Simulation summary

Calculations on PdS in P42/mmc with DFT (PBEsol) yield a volume of the conventional unit cell (4 atoms) of 73.89 Å³ and a volume per atom of 18.47 Å³.
Calculations on cubic MgSc$_{2}$Ir in Fm$\bar{3}$m, cubic with PET-OMAD-S (machine-learned potential) yield a volume of the unit cell (16 atoms) of 287.2 Å³.
Calculations on monoclinic BePO$_{3}$F in C2/m, monoclinic with r2SCAN+rVV10 yield a conventional cell volume (24 atoms) of 275.0 Å³.
With r2SCAN meta-GGA, we obtain for Pb9Cu4Se9S2 in C2/m a unit cell volume of 1253 Å³ and a number of atoms in the cell of 48.
Calculations on rhombohedral ZnBi$_{2}$Te in R3m, rhombohedral with SevenNet-0+D3(BJ) (machine-learned potential) yield a conventional cell volume (hexagonal axes) of 402.3 Å³, a number of formula units Z of 3 and a volume per atom of 33.53 Å³.
Calculations on cubic cesium tin bromide in Pm$\bar{3}$m, cubic with DFT (PBEsol) yield a unit cell volume (Z = 1) of 191.1 Å³ and a volume per atom of 38.21 Å³.
With MEAM (force field), we obtain for Ti4N3 in R-3m a unit cell volume (hexagonal axes) of 223.0 Å³ and a number of formula units Z of 3.
Calculations on monoclinic CrMoF$_{7}$ in C2, monoclinic with HSE06+D3 yield a unit cell volume (Z = 4) of 464.8 Å³ and a volume per atom of 12.91 Å³.
With PET-OMAD-S (machine-learned potential), we obtain for monoclinic Ti$_{5}$Te$_{2}$Se$_{2}$ in C2/m, monoclinic a unit-cell volume of 340.6 Å³, a number of formula units Z of 2 and a volume per atom of 18.92 Å³.
With HSE06 hybrid DFT, we obtain for La₂Rh₄NiPtB₂ in I4/mmm, no. 139 a conventional cell volume of 303.3 Å³, a number of atoms in the cell of 20 and a volume per atom of 15.17 Å³.
Calculations on Sc2C in Fd-3m with r2SCAN meta-GGA yield a cell volume of 852.2 Å³, a number of formula units Z of 16 and a volume per atom of 17.75 Å³.
With rMS-RPBEl, we obtain for beta-diplatinum silicide a unit cell volume (Z = 3) of 129.3 Å³ and a volume per atom of 14.37 Å³.
With DFT-LDA, we obtain for MnP-type nickel monosilicide a unit cell volume (8 atoms) of 91.74 Å³.
Calculations on monoclinic ThTe$_{2}$Br$_{2}$ in C2/m, monoclinic with r2SCAN+rVV10 yield a unit-cell volume (Z = 4) of 705.2 Å³.
With DFT-LDA, we obtain for cubic LiAgS in F$\bar{4}$3m, cubic a conventional cell volume of 198.3 Å³, a number of atoms in the cell of 12 and a volume per atom of 16.52 Å³.
With r2SCAN+rVV10, we obtain for orthorhombic (SOF$_{3}$)(AsF$_{6}$) in Pnma, orthorhombic a volume of the conventional unit cell of 632.6 Å³, a number of formula units Z of 4 and a volume per atom of 13.18 Å³.